- Cd1 S2 Zn1 [P4̄m2]: r2SCAN (remark: signs depend on the cell's orientation) NLO coefficient d31 -12.7 pm/V
- Mg2 Pt3 Sc2 [R3̄m]: r2SCAN intrinsic resistivity at 300 K 16.1 μΩ-cm